Simulation summary

Within HSE06, triclinic Bi4Y3InO12 (P1) is found to have a strong-absorption onset (α = 10 μm⁻¹) of 4.492 eV, a spectral reflectance at 589 nm of 14.99 %, a refractive index at a wavelength of 589 nm of 2.264, an extinction coefficient κ (λ = 589 nm) of 0.000, a refractive index at a wavelength of 193 nm of 2.436 and an extinction coefficient κ (λ = 193 nm) of 1.353. Mg2RuH4 (Cmcm) (at 300 K) was studied in r2SCAN, where its lattice thermal conductivity κ_L equals 7.2 W m-1 K-1, its isotopically pure lattice thermal conductivity equals 7.3 W m-1 K-1, its κ_ph with boundary scattering for 100 nm grains equals 4.9 W m-1 K-1, its thermal diffusivity α (lattice only) equals 3.1 mm²/s and its constant-volume heat capacity equals 2.32 MJ/(m³ K). orthorhombic VCo5 (Cmmm) was studied in MACE-MPA-0 (machine-learned potential), where its K_0 equals 215 GPa. Within HSE06, monoclinic C2H8N2O7V2Zn2 (P2_1) is found to have a calculated electronic band gap of 4.68 eV. tetragonal Ca2Ni7AlP3 (I-4m2) was studied in r2SCAN, where its average Bader charge of Ca equals 1.38 e, its average Bader charge of Ni equals -0.31 e, its average Bader charge of Al equals 1.84 e and its average Bader charge of P equals -0.82 e. rhombohedral Dy2Fe17C3 (R-3m) was studied in r2SCAN, where its Fermi-level density of states equals 0.51 per eV per atom. Within r2SCAN+rVV10 with HSE06 band edges, a Ba2TiO4(001) [P2_1/c]/Zr3GeO8(101) [I-42m] heterostructure is found to have a valence band offset (Ba2TiO4 relative to Zr3GeO8) of 0.20 eV and a conduction band offset (Ba2TiO4 relative to Zr3GeO8) of 0.25 eV. Within SevenNet-0 (machine-learned potential), monoclinic TiSb3P (Pm) is found to have a heat of formation of -0.23 eV/atom. orthorhombic GdTmAg2Te4 (Cmm2) was studied in r2SCAN+rVV10 (remark: 4f levels left out), where its convex hull distance ΔE_hull equals 1 meV per atom, its volumetric mass density equals 7.52 g cm⁻³ and its net magnetisation (Tm-4f moments not included) equals 0.00 μB per formula unit. Within r2SCAN+rVV10, monoclinic Na2Mg3SnAs4 (Cm) is found to have a minimum magnesium–arsenic bond distance d_min of 2.54 angstrom, a minimum tin–arsenic bond distance d_min of 2.60 angstrom and a minimum sodium–arsenic bond distance d_min of 2.97 angstrom. Within MS-PBEl, cubic NbRuCoGa (F-43m) is found to have a cell volume per atom of 14.0 Å3/atom. Within r2SCAN, Sc2PtCu (Fm-3m) is found to have an elastic tensor component C11 of 172 GPa, an elastic tensor component C12 of 101 GPa and an elastic tensor component C44 of 54.2 GPa. tetragonal TiNi2Al (P4/mmm) was studied in PET-OMat-S (machine-learned potential), where its heat of formation equals -0.52 eV/atom. Within r2SCAN, monoclinic ZrVO4F (C2/m) is found to have an elastic tensor component C44 of 21.7 GPa, an elastic tensor component C55 of 62.0 GPa, an elastic tensor component C66 of 26.3 GPa, an elastic tensor component C15 of 30.0 GPa, an elastic tensor component C25 of 0.0 GPa and an elastic tensor component C35 of 18.1 GPa. Within r2SCAN+rVV10, the (102) facet of monoclinic LaAs2 (P2_1/c) (terminated by LaAs2 over LaAs2) is found to have a surface relaxation Δz of the outer La atoms (relative to the slab center, outward positive) of -0.13 angstrom. NiCuAuZn (Pmmm) was studied in r2SCAN, where its Ni 3d orbital occupancy per atom equals 9.0, its normalized first moment of the occupied Ni 3d projected density of states about E_F equals -1.35 eV, its Cu 3d orbital occupancy per atom equals 9.8, its normalized first moment of the occupied Cu 3d projected density of states about E_F equals -2.89 eV, its Au 5d orbital occupancy per atom equals 9.7 and its normalized first moment of the occupied Au 5d projected density of states about E_F equals -5.31 eV.